First-principles data

Compound  Symmetry  Case  Functional  Calculated band gap [eV]
CuAuAl2S4  I-4  at 2 GPa  PBE0  3.34